Computed values

crystal & space group & method & energy separation between the two highest valence bands [eV] \\
\hline
orthorhombic C$_{18}$H$_{10}$N$_{2}$S$_{2}$ & Pmn2$_{1}$ & r2SCAN+rVV10 & 0.00 \\
monoclinic BaPb$_{5}$S$_{6}$ & C2/m & r2SCAN+rVV10 & 0.33 \\